* Al₃InN₈Sc₄ (P2/m): PET-OMAD-S (machine-learned potential) conventional cell volume (16 atoms) 165.9 Å³
* BiCuOSe (P4/nmm): PET-MAD-S 1.6 (machine-learned potential) cell volume V 139.1 Å³, number of formula units Z 2
* AgBa₂HO₄ (Cm): r2SCAN conventional cell volume 269.8 Å³, number of atoms in the cell 16
* wolframite-type MgWO4 (P2/c): PBE+U unit cell volume 135.7 Å³, number of formula units Z 2